orthorhombic tin(II) iodide (Pmmn, #59); optB86b-vdW; volume of the unit cell (Z = 2): 247.0 Å³
monoclinic lanthanum vanadate (P2_1/c, #14); revTPSS; unit cell volume: 333.8 Å³; number of atoms in the cell: 24; volume per atom: 13.91 Å³
B20 rhenium monosilicide; B3LYP; unit cell volume: 112.0 Å³; number of atoms in the cell: 8
tetragonal CdTaNi2 (P4/mmm, #123); DFT (PBEsol); cell volume V (4 atoms): 58.50 Å³
hexagonal Mg3ZnO4 (P-6m2, #187); DFT (r2SCAN); volume of the conventional unit cell: 88.35 Å³; number of formula units Z: 1
rhombohedral HgBiAsSe (R3m, #160); PET-OMAD-S (machine-learned potential); volume of the unit cell (hexagonal axes): 383.0 Å³; number of formula units Z: 3
cubic Ca4Te3S (P-43m, #215); r2SCAN+rVV10; cell volume V (8 atoms): 319.4 Å³
monoclinic Ru2Si (C2/m, #12); DFT (r2SCAN); unit cell volume: 155.3 Å³; number of atoms in the cell: 12
trigonal SnMoS2Se2 (P3m1, #156); rVV10; unit cell volume (6 atoms): 133.9 Å³; volume per atom: 22.32 Å³
triclinic ZnGa2S2Te2 (P1, #1); DFT (PBEsol); unit-cell volume: 175.4 Å³; number of formula units Z: 1
monoclinic CsSnSbSe3 (Cm, #8); r2SCAN+rVV10; unit cell volume: 416.6 Å³; number of atoms in the cell: 12; volume per atom: 34.72 Å³
trigonal VRu2MoN4 (P3m1, #156); PET-OMat-S (machine-learned potential); volume of the unit cell (8 atoms): 78.91 Å³; volume per atom: 9.864 Å³
hexagonal CsZnP (P6_3/mmc, #194); DFT (PBEsol); cell volume: 164.5 Å³; number of formula units Z: 2
rhombohedral YHf3N4 (R-3m, #166); DFT (PBEsol); unit-cell volume (hexagonal axes): 287.8 Å³; number of atoms in the cell: 24
wurtzite zinc selenide (P6_3mc, #186); HISS; unit cell volume (4 atoms): 90.91 Å³; volume per atom: 22.73 Å³
orthorhombic Au4CuSn3 (Pmm2, #25); optPBE-vdW; unit-cell volume (Z = 1): 180.2 Å³
In7As2Sb5 (R3m); DFT (r2SCAN); volume of the unit cell (hexagonal axes, 42 atoms): 1398 Å³; volume per atom: 33.28 Å³
triclinic CmWO3N (P-1, #2); r2SCAN+rVV10; cell volume V (12 atoms): 156.8 Å³; volume per atom: 13.07 Å³
triclinic Be4ZnCdSe6 (P1, #1); MACE-MPA-0 (machine-learned potential); unit cell volume: 242.9 Å³; number of formula units Z: 1
trigonal SrAg2Se2 (P-3m1, #164); WC; cell volume (Z = 1): 119.1 Å³; volume per atom: 23.81 Å³
monoclinic NiAgCu3 (Cm, #8); DFT (r2SCAN); volume of the unit cell: 125.1 Å³; number of atoms in the cell: 10
monoclinic Y2Ni (C2/m, #12); DFT (r2SCAN); unit cell volume: 294.8 Å³; number of atoms in the cell: 12; volume per atom: 24.57 Å³
orthorhombic ThCo2Ni3 (Cmmm, #65); DFT (r2SCAN); volume of the conventional unit cell: 167.2 Å³; number of formula units Z: 2
monoclinic AgCd2InSe4 (Cm, #8); DFT (r2SCAN); cell volume: 456.1 Å³; number of atoms in the cell: 16; volume per atom: 28.51 Å³